| formula | symmetry | theory | states at the Fermi level [per eV per atom] |
|---|---|---|---|
| Cu4Zn5Ga | C2/m | r²SCAN | 0.27 |
| Nb2Ti6V | #12 | r²SCAN | 1.20 |
| Ba3LiO6Pt | #167 | r²SCAN | 0.59 |
| BaGaPt2 | #194 | r²SCAN | 0.39 |
| PdS4Ti2 | #12 | r²SCAN | 0.23 |
| CoMgRhSn | #216 | r²SCAN | 0.25 |
| As4Co3NiY2 | #115 | r²SCAN | 0.38 |
| GaNSnSr2 | #11 | r2SCAN+rVV10 | 0.056 |